DFT results

compound & space group & functional & remark & result \\
\hline
Zn₂SnO₄ & P4₁22 & HSE06 hybrid DFT & - & total spin moment 0.00 μB/formula unit \\
NaMnO₂ & P2/c & HSE06 hybrid DFT & - & magnetic moment per formula unit 0.00 μB \\
Li₄MgAs₂ & R-3m & HSE06+D3 & - & net moment 0.00 μB/formula unit \\
Mo₂V₂S₇Se & Pm & revPBE & another spin order may be lower & magnetic moment 1.44 μB/formula unit \\
SnGe2Te4 & R-3m & rev-vdW-DF2 & - & total magnetic moment per formula unit 0.00 μB \\
Cr4Zn2CP & P-3m1 & MVS & doubtful; another spin order may be lower & magnetic moment per formula unit 5.07 μB \\
C15 ZrMo₂ & - & r2SCAN meta-GGA & - & total magnetic moment per formula unit 0.00 μB \\
V₄Mn₅O₁₂ & C2/c & PBEsol+SOC & - & total spin moment per formula unit 30.50 μB \\
Ba₃ZrO₅ & C2 & r2SCAN meta-GGA & - & net magnetic moment 0.00 μB per formula unit \\
Heusler Pd₂TiSn & Fm-3m & vdW-DF3-opt2 & - & total magnetic moment 0.00 μB per formula unit \\
CuSbSe & Pmn2₁ & r2SCAN meta-GGA & - & total magnetic moment per formula unit 0.00 μB \\
CaCu3Ti2Ta2O12 & Pn-3 & r2SCAN meta-GGA & the magnetic order is undecided & M_tot 1.0 μB per formula unit \\
ScNi₅ & P6/mmm & vdW-DF-C09 & doubtful: the smearing may have much effect on the result & total spin moment 0.01 μB per formula unit \\
Mg₆RuS₆O₂ & I4/mmm & rVV10 & another spin order may be lower & M_tot 2.00 μB per formula unit \\
spinel MnFe₂O₄ & Fd-3m & optB88-vdW & - & total spin moment 5.00 μB/formula unit \\
KNa₂Au₃Se₃ & P2₁/m & r2SCAN+rVV10 & - & magnetic moment 0.00 μB/formula unit \\